1. Co3FeSe4 [Cm, monoclinic]: r²SCAN+U and HSE06 (remark: signs depend on the cell's orientation) e15 -0.24 C/m², e24 0.19 C/m², e31 -0.20 C/m², e32 0.07 C/m², e33 -0.14 C/m²
2. InAs(001)/PdSi interface: r²SCAN with HSE06 band edges (remark: this method failed a lab check: a barrier's change between two contacts on one III–V crystal; this method failed a lab check: a barrier's change between two nitrides or other such compounds on Si or Ge) Ec − EF at the interface -0.386 eV, EF − Ev at the interface 0.635 eV
3. Ta3S2 [Aem2], electrons: r²SCAN with spin–orbit coupling (remark: The undoped crystal's own electrons and holes change the coefficient by 10 μV/K or more up to 10²⁰ per cm³ at 300 K, up to 10²⁰ at 600 K and up to 10²¹ at 900 K, and the second set's often at heavier doping and lower temperature too. Those values, of which some even have their sign reversed, hang on the overlap, and on giving electrons and holes the same relaxation time. r2SCAN can close a real gap. HSE06 gives these bands no gap) S at carrier concentration 1e+18 cm⁻³ and T = 600 K 7 μV/K, S at carrier concentration 1e+19 cm⁻³ and T = 600 K 4 μV/K, S at carrier concentration 1e+20 cm⁻³ and T = 600 K -22 μV/K, S at carrier concentration 1e+21 cm⁻³ and T = 600 K -42 μV/K
4. Rb2Ag2ZrTeS3 [P1, triclinic]: r²SCAN+rVV10 average Bader volume per Rb atom 28.9 Å3, average Bader volume per Ag atom 22.8 Å3, average Bader volume per Zr atom 14.4 Å3, average Bader volume per Te atom 44.4 Å3, average Bader volume per S atom 32.4 Å3
5. K2ThF6 [P-62m], electrons: r²SCAN with spin–orbit coupling (remark: The electrons are so heavy that they may hop rather than move in bands, which the calculation assumes) S at carrier concentration 1e+18 cm⁻³ and T = 300 K -747 μV/K, S at carrier concentration 1e+19 cm⁻³ and T = 300 K -549 μV/K, S at carrier concentration 1e+20 cm⁻³ and T = 300 K -353 μV/K, S at carrier concentration 1e+21 cm⁻³ and T = 300 K -172 μV/K
6. Ni2Cu2Zn3Sn [P-4m2, tetragonal]: HSE06 hybrid DFT magnetic moment per atom 0.00 μB/atom
7. VOF3 [Cm, monoclinic]: r²SCAN+rVV10 elastic modulus c11 48.5 GPa, elastic modulus c12 8.2 GPa, elastic modulus c13 12.7 GPa, elastic modulus c22 35.2 GPa, elastic modulus c23 13.1 GPa, elastic modulus c33 64.4 GPa
8. Cr2Co3Ni3 [Pmmm]: r2SCAN meta-GGA magnetic moment per atom 0.16 μB/atom
9. La2Sc3O7 [C2/m, monoclinic]: r2SCAN meta-GGA ρ_calc 5.62 g cm⁻³, cohesion energy 6.99 eV/atom, density of states at the Fermi energy 0.114 per eV per atom
10. YCo3Al2 [P6/mmm]: r2SCAN meta-GGA bulk resistivity times mean free path along the axis where the product is largest 30.8 ×10⁻¹⁶ Ω m²
11. tetragonal CsAuCl3 perovskite [I4/mmm, tetragonal]: BLYP a-axis lattice constant 7.897 Å, length of lattice vector c 11.670 Å [experiment: a = 7.49, c = 10.87 Å (tetragonal perovskite superlattice)]
12. BPS4 (001) surface [I222, orthorhombic], 2 S termination above BP: r²SCAN+rVV10 direction-averaged surface stress (tensile positive) 0.1 N/m